LaIr2 (Fd-3m) by PET-OMAD-S (machine-learned potential) -> volume of the unit cell (Z = 8) 449.3 Å³
cesium ruthenium phosphide CsRu2P2 (No. 139) by BEEF-vdW -> unit cell volume (Z = 2) 235.3 Å³
Ga2Al2P2AsSb (No. 25) by r2SCAN meta-GGA -> conventional cell volume 183.9 Å³, number of formula units Z 1
Ru2B3 (P63/mmc) by r2SCAN meta-GGA -> volume of the unit cell (10 atoms) 93.50 Å³, volume per atom 9.350 Å³
strontium manganese gallium germanide SrMn2GaGe (No. 107) by r2SCAN meta-GGA -> unit cell volume 205.7 Å³, number of atoms in the cell 10
Na2BaSiS3Se (No. 1) by SG4 -> unit-cell volume 191.6 Å³, number of atoms in the cell 8
Ta2MnAl3 (R-3m) by r2SCAN meta-GGA -> unit cell volume (hexagonal axes) 274.0 Å³, number of atoms in the cell 18
MnB8C6 (No. 74) by DFT (PBE) -> unit cell volume (Z = 4) 420.0 Å³
indium aluminum phosphide InAl3P4 (No. 25) by GFN1-xTB (tight binding) -> volume of the unit cell 181.3 Å³, number of formula units Z 1
Ni3Fe intermetallic (No. 166) by PET-OMat-S (machine-learned potential) -> unit cell volume (hexagonal axes) 131.7 Å³, number of formula units Z 3, volume per atom 10.97 Å³
L12 ScAl3 (Pm-3m) by PET-OMAD-S (machine-learned potential) -> conventional cell volume 67.45 Å³, number of formula units Z 1
NiLi8O5F (No. 173) by PBE+U -> volume of the conventional unit cell (30 atoms) 288.6 Å³